First-principles data

| Compound | Symmetry | Case | Functional | Result | experiment |
|---|---|---|---|---|---|
| CdRbCl₃ | Pnma | silver atom occupying a cadmium lattice site (AgCd), in the growth limit that most favours this defect | r2SCAN+rVV10 with HSE06 band edges | formation energy at the VBM for charge state +1 -0.13 eV; formation energy at the VBM for charge state 0 0.71 eV; formation energy at the VBM for charge state -1 2.84 eV | - |
| zinc-blende MgSe | F-43m | - | r2SCAN meta-GGA | absorption edge at α = 10 μm⁻¹ 4.530 eV; spectral reflectance at 589 nm 14.14 %; n at 589 nm 2.206; extinction coefficient k at 589 nm 0.000; n at 193 nm 1.938; extinction coefficient k at 193 nm 1.802 | MgSe (rock salt, Fm-3m): refractive index 2.44 (at 589 nm) |